With r²SCAN, we obtain for the V_{Ca}^{0} defect in Ca4Al2Si2O11 [C2, monoclinic] (2a position, fractional coordinates 0, 0, 0, calcium-rich environment) a ΔEf without atomic relaxation of 9.47 eV and a change in net magnetisation of 2 μ_B.

Calculations on the V_{Ge}^{0} defect in orthorhombic PtGe (Ge-rich conditions) with r²SCAN yield a ΔEf without atomic relaxation of 1.35 eV and a change in net magnetisation of 0.0 μ_B.